{"formula": "Tl₃Sc₂PaTe₆", "sg": "C2/m", "xc": "r2SCAN+rVV10", "magnetisation μ0M [T]": 0.060, "spin polarization ratio at the Fermi level [%]": 98}